First-principles data

Mn$_2$TaO$_5$ in Cmcm, no. 63; r²SCAN+U; theoretical band gap of the insulating spin channel: 4.76 eV